[PBEsol] Zr2NbAu (P4/mmm): heat of formation = -0.31 eV/atom